Calculated properties

Compound; Symmetry; Method; Result
Li3Lu3W2O12; Ia-3d; DFT-HSE06; "unit cell volume 1760 Å³; number of atoms in the cell 160"
α-magnesium hydride; P4_2/mnm; r2SCANh; unit cell volume (Z = 2) 60.00 Å³
CuCo2Ge3; P6_3cm; DFT-r2SCAN; unit cell volume (Z = 8) 658.1 Å³
LuMnO3; P63cm; PBE+U; "unit cell volume 366.0 Å³; number of formula units Z 6; volume per atom 12.20 Å³"
PtPdNi4; F-43m; PET-OMat-S (machine-learned potential); "unit cell volume 297.6 Å³; number of formula units Z 4"
Zr3PtNiAgAl3; P-62m; DFT-PBEsol; "unit cell volume 308.5 Å³; number of formula units Z 2"
A15 V3Au; Pm-3n; SCAN; "unit cell volume (Z = 2) 111.3 Å³; volume per atom 13.91 Å³"
Al2IrCa; Cmcm; DFT-r2SCAN; "unit cell volume 321.3 Å³; number of formula units Z 4"